First-principles data

compound  case  method  remark  change in n-type Schottky barrier height (doped − undoped) [eV]
P in place of Si at the interface of Mo(110) on 4H-SiC(0001)  0.61×10¹⁴ per cm²  DFT-r2SCAN  an idealized interface; this method failed its lab check on Si and Ge  -0.05